First-principles data

crystal & symmetry & theory & remark & net magnetic moment [μB/formula unit] \\
\hline
Sr$_2$PtH$_6$ & Cmce & r²SCAN & - & 0.00 \\
MgHfRe2Fe2 & Pm & r²SCAN & another spin order may be lower & 3.47 \\
LaSc$_2$UO$_6$ & Pmc2$_1$ & r²SCAN+U & - & 0.00 \\
Rb$_2$Ag$_4$Mn$_2$O$_5$ & P2$_1$/c & PBE+U & - & 0.00 \\
NaTi2Cl6 & P-31m & SCAN & - & 3.00 \\
V$_2$Fe$_3$Ge$_2$ & R3m & r²SCAN & - & 0.00 \\
VBPO & P4/nmm & PBEsol & another spin order may be lower & 2.39 \\
NbC (niobium monocarbide) & P6$_3$/mmc & r²SCAN & - & 0.00 \\
Ca$_2$CoV$_2$O$_8$ & Cmce & PBE+U & - & 0.00 \\
Cs$_2$BiSb & P2$_1$2$_1$2$_1$ & r²SCAN & - & 0.00 \\
Fe$_2$Co$_3$NiPd$_2$ & P$\bar{1}$ & PBEsol & another spin order may be lower & 11.69 \\
ReRhCoSi & F$\bar{4}$3m & PBEsol+SOC & another spin order may be lower & 1.41 \\
Sc$_2$B & P$\bar{6}$m2 & r²SCAN & the magnetic order is undecided & 0.86 \\
FePd$_2$ & P$\bar{3}$m1 & MS2 & - & 3.75 \\
Hf$_2$MnCo$_3$ & R$\bar{3}$m & OFR2 & - & 3.45 \\
Na2ScTiO4 & P2/m & TASK & another spin order may be lower & 1.00 \\